Simulation summary

Formula  Symmetry  Case  Theory  Remark  Result
Cs2RaZn3F12  R-3m  -  r²SCAN  -  states at the Fermi level per eV per atom of its element (Ra 6d) 0.008; states at the Fermi level per eV per atom of its element (Zn 3d) 0.38; states at the Fermi level per eV per atom of its element (F 2p) 0.23
tetragonal HfSiO4  I41/amd  V_Hf-H_i complex  PBE0  v_Hf(-4) may not be converged  binding energy (positive if they attract) (v_Hf(-4) + H_i(+1) → v_Hf–H_i(-3)) 3.15 eV
Pb3Zr2TiO9  P3m1  -  r²SCAN  -  electron density of states mass 4.6 m_e; effective density of conduction states at 300 K 2.5e+20 per cm³; distance to the next conduction band 0.00 eV; hole mass 0.82 m_e; hole density of states mass 2.2 m_e; effective density of valence states at 300 K 8e+19 per cm³
hexagonal Y3AgSiS7  P63  T = 600 K  r²SCAN  -  frequency below which heat is carried (50%) 49 cm-1; frequency below which heat is carried (90%) 111 cm-1
Sr6BiAl(BO3)6  R-3  at 600 K  r²SCAN  -  frequency below which heat is carried in 100 nm grains (50%) 53 cm-1; frequency below which heat is carried in 100 nm grains (90%) 215 cm-1
Sr(H2PO2)2  C2/c  -  r2SCAN+rVV10  -  gap slope with pressure -8.7 meV/GPa; calculated gap slope with log volume 0.16 eV; calculated least direct gap slope with log volume -0.17 eV; hydrostatic bulk modulus 18.1 GPa
trigonal SrMg2CrH8  P-3m1  -  r²SCAN  -  site moments (Cr) 1.39 μB
orthorhombic SrCoZr2N4  Cmcm  -  r²SCAN  -  nearest neighbours (Co–N) 1.93 Å; nearest neighbours (Zr–N) 2.14 Å; nearest neighbours (Sr–N) 2.56 Å
orthorhombic La2Sc2O5  Imma  (101) face, 2 O termination above Sc4O3  r²SCAN  -  work function 1.84 eV
tetragonal Hf4GaSi  P4/mcc  -  r²SCAN  -  unscreened plasma energy of free electrons 3.47 eV; least unscreened plasma energy over polarisations 2.91 eV; lowest plasmon 16.95 eV; sunlight absorbed by an opaque piece 47 %; daylight through a 10 nm film 30 %; width of hyperbolic range 0.00 eV
triclinic CdLuAlSe3Te  P1  -  GGA-PBEsol  -  lowest optical phonon at the zone centre (negative if imaginary) 41.52 cm⁻¹; mean electronic relative permittivity 6.733; long-wavelength refractive index (mean over directions) 2.595
rhombohedral LuScO3  R3m  -  GGA-PBEsol  -  mean electron effective mass 0.90 electron masses
tetragonal V2WRu  P4/mmm  ruthenium-99 Mössbauer spectra  r²SCAN  -  isomer shift against Ru metal (Ru) 0.11 mm/s; quadrupole coupling (Ru) 0.51 mm/s; field gradient Vzz (Ru) 6.55 ×10²¹ V/m²; field gradient's asymmetry (Ru) 0.00
monoclinic SrV2O6  C2/m  -  r²SCAN  -  elastic constant (C44) 56.5 GPa; elastic constant (C55) 38.5 GPa; elastic constant (C66) 16.1 GPa; elastic constant (C15) -20.0 GPa; elastic constant (C25) 0.2 GPa; elastic constant (C35) -22.1 GPa
orthorhombic SiSe  Cmc21  (010) face  HSE06, as a correction to r2SCAN+rVV10  -  surface ionisation energy by HSE06 5.08 eV; surface electron affinity by HSE06 at the most stable face 4.06 eV
Ru(10-10) contact on Ga2AsP(001) [zincblende (100)]  -  -  r2SCAN+rVV10 with HSE06 band edges  this method failed a lab check: a barrier's change between two metals on one substrate  electron barrier 1.04 eV; hole barrier 0.723 eV